{"compound": "YAu₂In", "space_group": "P6₃/mmc, #194", "method": "r2SCAN", "unscreened plasma energy of free electrons [eV]": 4.84, "least unscreened plasma energy over polarisations [eV]": 3.92, "lowest plasmon [eV]": 11.59, "sunlight absorbed by an opaque piece [%]": 40, "daylight through a 10 nm film [%]": 33, "width of hyperbolic range [eV]": 0.00}
{"compound": "IrAgZn₂", "space_group": "P4/mmm, #123", "method": "r2SCAN", "unscreened plasma energy of free electrons [eV]": 6.48, "least unscreened plasma energy over polarisations [eV]": 6.18, "sunlight absorbed by an opaque piece [%]": 39, "daylight through a 10 nm film [%]": 27, "width of hyperbolic range [eV]": 0.00, "mean interband ε2 from 800 to 2500 nm": 14}
{"compound": "Th₅GeSe₄", "space_group": "Immm, #71", "method": "r²SCAN+rVV10", "unscreened plasma energy of free electrons [eV]": 4.61, "least unscreened plasma energy over polarisations [eV]": 4.27, "lowest plasmon [eV]": 13.49, "plasmonic quality −ε1/ε2 at 633 nm": 0.76, "sunlight absorbed by an opaque piece [%]": 39, "daylight through a 10 nm film [%]": 57}
{"compound": "Zr6CN", "space_group": "P-31c", "method": "r2SCAN", "unscreened plasma energy of free electrons [eV]": 2.38, "lowest plasmon [eV]": 16.87, "sunlight absorbed by an opaque piece [%]": 46, "daylight through a 10 nm film [%]": 24, "width of hyperbolic range [eV]": 0.00, "mean interband ε2 from 800 to 2500 nm": 34}
{"compound": "CaYNi₂Si₄", "space_group": "Amm2, #38", "method": "r2SCAN", "unscreened plasma energy of free electrons [eV]": 4.89, "least unscreened plasma energy over polarisations [eV]": 3.68, "lowest plasmon [eV]": 16.50, "sunlight absorbed by an opaque piece [%]": 46, "daylight through a 10 nm film [%]": 33, "width of hyperbolic range [eV]": 0.00}
{"compound": "LiAg₂Ge", "space_group": "Fm3̄m, #225", "method": "r2SCAN", "unscreened plasma energy of free electrons [eV]": 6.73, "lowest plasmon [eV]": 2.05, "width of clear window above plasmon [eV]": 0.00, "plasmonic quality −ε1/ε2 at 633 nm": 0.92, "sunlight absorbed by an opaque piece [%]": 33, "daylight through a 10 nm film [%]": 53}
{"compound": "HfTiPdCu", "space_group": "P4mm, #99", "method": "r2SCAN", "unscreened plasma energy of free electrons [eV]": 4.13, "least unscreened plasma energy over polarisations [eV]": 3.92, "lowest plasmon [eV]": 12.26, "sunlight absorbed by an opaque piece [%]": 42, "daylight through a 10 nm film [%]": 17, "width of hyperbolic range [eV]": 0.00}
{"compound": "Zr₂FeCu", "space_group": "Fm3̄m, #225", "method": "r2SCAN", "unscreened plasma energy of free electrons [eV]": 4.49, "lowest plasmon [eV]": 14.87, "sunlight absorbed by an opaque piece [%]": 43, "daylight through a 10 nm film [%]": 30, "mean interband ε2 from 800 to 2500 nm": 32}
{"compound": "V₅Ru₄Ir", "space_group": "P4/mmm, #123", "method": "r2SCAN", "unscreened plasma energy of free electrons [eV]": 4.47, "least unscreened plasma energy over polarisations [eV]": 2.84, "lowest plasmon [eV]": 10.91, "sunlight absorbed by an opaque piece [%]": 36, "daylight through a 10 nm film [%]": 11, "width of hyperbolic range [eV]": 0.00}
{"compound": "LaPt₄In₄", "space_group": "P6₃/mmc, #194", "method": "r2SCAN", "unscreened plasma energy of free electrons [eV]": 4.93, "least unscreened plasma energy over polarisations [eV]": 3.25, "lowest plasmon [eV]": 12.27, "plasmonic quality −ε1/ε2 at 633 nm": 0.36, "sunlight absorbed by an opaque piece [%]": 38, "daylight through a 10 nm film [%]": 32}
{"compound": "Y2ScAl3", "space_group": "P4/mmm", "method": "r2SCAN", "unscreened plasma energy of free electrons [eV]": 3.51, "least unscreened plasma energy over polarisations [eV]": 3.01, "lowest plasmon [eV]": 13.90, "sunlight absorbed by an opaque piece [%]": 42, "daylight through a 10 nm film [%]": 17, "width of hyperbolic range [eV]": 0.00}
{"compound": "NbW₂Mo₈", "space_group": "C2/m, #12", "method": "r2SCAN", "unscreened plasma energy of free electrons [eV]": 7.17, "least unscreened plasma energy over polarisations [eV]": 6.89, "lowest plasmon [eV]": 10.98, "plasmonic quality −ε1/ε2 at 633 nm": 0.02, "sunlight absorbed by an opaque piece [%]": 34, "daylight through a 10 nm film [%]": 15}
{"compound": "Rh2GaAl", "space_group": "Fm-3m", "method": "r2SCAN", "unscreened plasma energy of free electrons [eV]": 5.04, "lowest plasmon [eV]": 19.88, "sunlight absorbed by an opaque piece [%]": 49, "daylight through a 10 nm film [%]": 33, "mean interband ε2 from 800 to 2500 nm": 17}
{"compound": "MgZn₃Al", "space_group": "P2₁/m, #11", "method": "r2SCAN", "unscreened plasma energy of free electrons [eV]": 6.47, "least unscreened plasma energy over polarisations [eV]": 6.03, "lowest plasmon [eV]": 12.98, "plasmonic quality −ε1/ε2 at 633 nm": 0.64, "sunlight absorbed by an opaque piece [%]": 22, "daylight through a 10 nm film [%]": 8}
{"compound": "Hf₃TaGa₂", "space_group": "Fmm2, #42", "method": "r2SCAN", "unscreened plasma energy of free electrons [eV]": 3.48, "least unscreened plasma energy over polarisations [eV]": 3.08, "lowest plasmon [eV]": 17.40, "sunlight absorbed by an opaque piece [%]": 46, "daylight through a 10 nm film [%]": 29, "width of hyperbolic range [eV]": 0.00}
{"compound": "AgRuO₃", "space_group": "Pmmm, #47", "method": "r2SCAN", "unscreened plasma energy of free electrons [eV]": 2.94, "least unscreened plasma energy over polarisations [eV]": 2.64, "lowest plasmon [eV]": 9.84, "plasmonic quality −ε1/ε2 at 633 nm": 0.43, "sunlight absorbed by an opaque piece [%]": 59, "daylight through a 10 nm film [%]": 55}